DFT results

Mg2Ta2O7 in P-1, (010) surface, 10.3 Å film; GGA-PBEsol; surface energy: 0.90 J/m²
AgCu2AuSn2 in Cmcm, (010) surface, 6.3 Å film; HSE (remark: doubtful: it includes the strain energy of another functional's geometry); surface energy: 0.52 J/m²